Simulation summary

formula  case  functional  band gap of the r2SCAN+U starting point for G0W0 [eV]
T′-phase CuLa2O4  start: r²SCAN+U  DFT (r2SCAN+U)  1.18